* U2Cs3O7 in Cmcm, #63: r²SCAN+U cell volume 924.0 Å³, number of atoms in the cell 48